Formula & Symmetry & Functional & Cell volume (40 atoms) [Å³] \\
\hline
LaTaN₂O & Fmmm & DFT-PBEsol & 516.9 \\